DFT results

crystal & space group & theory & remark & result \\
\hline
BaAg₂SnTeS₃ & P1, No. 1 & r2SCAN and r2SCAN+rVV10 & signs depend on the cell's orientation & electronic contribution to the electro-optic coefficient r53 -0.77 pm/V; electronic contribution to the electro-optic coefficient r43 -1.41 pm/V; electronic contribution to the electro-optic coefficient r13 0.81 pm/V; electronic contribution to the electro-optic coefficient r23 -1.60 pm/V; electronic contribution to the electro-optic coefficient r33 0.51 pm/V; electronic contribution to the electro-optic coefficient r62 -1.01 pm/V \\
LaAlWO₆ & P312, No. 149 & r2SCAN meta-GGA & signs depend on the cell's orientation & electronic contribution to the electro-optic coefficient r22 0.93 pm/V; electronic contribution to the electro-optic coefficient r41 0.00 pm/V \\
Ca₄P₂Te & I4̄2d, No. 122 & r2SCAN and r2SCAN+rVV10 & signs depend on the cell's orientation & electronic contribution to the electro-optic coefficient r41 -0.35 pm/V; electronic contribution to the electro-optic coefficient r63 -0.35 pm/V \\
defect chalcopyrite HgGa₂Te₄ & - & r2SCAN and r2SCAN+rVV10 & signs depend on the cell's orientation & electronic contribution to the electro-optic coefficient r41 -5.55 pm/V; electronic contribution to the electro-optic coefficient r63 -5.43 pm/V; electronic contribution to the electro-optic coefficient r51 1.25 pm/V; electronic contribution to the electro-optic coefficient r13 1.22 pm/V \\
Ag₂MgSiSe₃S & Cm, No. 8 & r2SCAN meta-GGA & signs depend on the cell's orientation & electronic contribution to the electro-optic coefficient r51 0.70 pm/V; electronic contribution to the electro-optic coefficient r42 -0.84 pm/V; electronic contribution to the electro-optic coefficient r13 0.79 pm/V; electronic contribution to the electro-optic coefficient r23 -0.93 pm/V; electronic contribution to the electro-optic coefficient r11 -0.33 pm/V; electronic contribution to the electro-optic coefficient r62 0.16 pm/V \\